{"compound": "Cu4MnSc", "space_group": "No. 216", "method": "DFT-r2SCAN", "average Bader volume per Sc atom [Å3]": 10.9, "average Bader volume per Mn atom [Å3]": 14.5, "average Bader volume per Cu atom [Å3]": 14.4}
{"compound": "C23H30O9", "space_group": "No. 1", "method": "r2SCAN+rVV10", "average Bader volume per C atom [Å3]": 8.5, "average Bader volume per H atom [Å3]": 6.4, "average Bader volume per O atom [Å3]": 15.9}